- Cu6CoF12 [P-1]: r2SCAN+U elastic modulus c11 100 GPa, elastic modulus c12 58.0 GPa, elastic modulus c13 66.6 GPa, elastic modulus c22 96.1 GPa, elastic modulus c23 66.4 GPa, elastic modulus c33 155 GPa
- KThCu2P2 [P-3m1]: r2SCAN meta-GGA centre of gravity of the occupied Cu 3d states with respect to the Fermi energy -3.66 eV, P 3p electron count per atom (filled states) 4.1, centre of gravity of the occupied P 3p states with respect to the Fermi energy -3.39 eV
- Ti3S3Se2Te [R3]: rVV10 minimum optical phonon frequency ω_min at the Γ point (imaginary modes negative) 94.86 cm⁻¹
- NbV3Pd8 [Pmmm]: r2SCAN meta-GGA G 76 GPa, Young's modulus 201 GPa
- ScHfCo4 [F-43m]: r2SCAN meta-GGA mean atoms-in-molecules (AIM) charge on Sc 1.48 e, mean atoms-in-molecules (AIM) charge on Hf 1.39 e, mean atoms-in-molecules (AIM) charge on Co -0.72 e
- Sr2CdP2 [Cmc21]: r2SCAN+rVV10 closest Cd–P contact distance 2.61 Å, closest Sr–P contact distance 2.98 Å
- TaS2 [R-3m], +2% [0001] uniaxial strain: DFT-LDA theoretical Eg 0.00 eV
- RaAm(CO3)2F [R-3m]: r2SCAN meta-GGA m(Am) 5.46 μB
- Ta5VW6 [Immm]: r2SCAN meta-GGA elastic modulus c11 346 GPa, elastic modulus c12 195 GPa, elastic modulus c13 223 GPa, elastic modulus c22 372 GPa, elastic modulus c23 199 GPa, elastic modulus c33 347 GPa
- Na6PbO5 [I4mm]: r2SCAN meta-GGA energy separation ΔE to the next valence band 0.09 eV
- Mg3Ni3MnO8 [R-3m]: r2SCAN+U average second-order on-site IFC of Mg atoms 177 N/m, average second-order on-site IFC of Ni atoms 202 N/m, average second-order on-site IFC of Mn atoms 513 N/m, average second-order on-site IFC of O atoms 209 N/m
- CoWO3F2 [Cmcm]: HSE06 hybrid DFT magnitude of the largest Co magnetic moment within atomic spheres 2.60 μB
- LiCoF6 [P-1]: HSE06 hybrid DFT theoretical minimum direct band gap 2.86 eV
- amorphous Hf oxynitride with 49% N: r2SCAN+rVV10 (remark: a learned potential made the glass; this method failed its lab check; its conductivities tend to be low) harmonic (Allen-Feldman) thermal conductivity at 100 K 0.425 W/(m·K), harmonic (Allen-Feldman) thermal conductivity at 150 K 0.571 W/(m·K), harmonic (Allen-Feldman) thermal conductivity at 200 K 0.686 W/(m·K), harmonic (Allen-Feldman) thermal conductivity at 250 K 0.772 W/(m·K), harmonic (Allen-Feldman) thermal conductivity at 400 K 0.914 W/(m·K), harmonic (Allen-Feldman) thermal conductivity at 500 K 0.959 W/(m·K)
- Ba3SrPt [C2/m]: r2SCAN+rVV10 G 5.3 GPa, Young's modulus 13.9 GPa, ν 0.31, ρ 4.54 g cm⁻³, bulk modulus 11.9 GPa, universal anisotropic index 6.1
- hexagonal tungsten bronze-type AlF3, T = 300 K: r2SCAN meta-GGA lattice thermal conductivity along the a axis within a single 100 nm grain 8.1 W/(m·K), grain-interior phonon thermal conductivity parallel to b at 100 nm grain size 7.1 W/(m·K), c-axis κph within one 100 nm crystallite 11 W/(m·K)
- thallium(0001) bonded to bismite-structured bismuth oxide (−101): r2SCAN+rVV10 with HSE06 band edges n-type barrier height 1.23 eV
- K3Ho(PO4)2 [P21/m]: r2SCAN meta-GGA position of the strongest infrared absorption band 1010 cm⁻¹, intensity of the strongest IR band 1877 km/mol, combined IR intensity of all vibrational modes 8108 km/mol, largest ωLO among the polar modes 1133 cm⁻¹
- P63/mmc Zr2InN(0001) on R-3m Bi2Se3(0001): r2SCAN+rVV10 (remark: this method failed a lab check: work of separation) work of interfacial separation 2.93 J/m2
- Ca5As3F [I4/mcm]: r2SCAN meta-GGA G 32.1 GPa, Young's modulus 79.5 GPa, ν 0.24, ρ 3.43 g cm⁻³, bulk modulus 50.4 GPa, universal anisotropic index 0.18
- K2TlRuBr6 [P-1]: r2SCAN+rVV10 distance to the convex hull 55 meV atom⁻¹, cohesive energy per atom 3.08 eV/atom, ρ 4.44 g cm⁻³, spin-orbit-corrected formation energy per atom -1.084 eV/atom
- amorphous Si0.8B0.2O0.71N0.8: r2SCAN+rVV10 (remark: a learned potential made the glass; the cells have voids) harmonic specific heat at 500 K 1.00 J/g·K, harmonic specific heat at 600 K 1.08 J/g·K
- ZrTi4Se8 [R-3m]: r2SCAN meta-GGA mean atoms-in-molecules (AIM) charge on Zr 1.94 e, mean atoms-in-molecules (AIM) charge on Ti 1.63 e, mean atoms-in-molecules (AIM) charge on Se -1.06 e
- Gd2HfO5 [C2/c]: r2SCAN shifted to the HSE06 gap refractive index at 589 nm for light polarized nearly perpendicular to the ab plane 1.97, principal refractive index at 589 nm (7° from a) 2.02, RI at 589 nm (along b) 2.03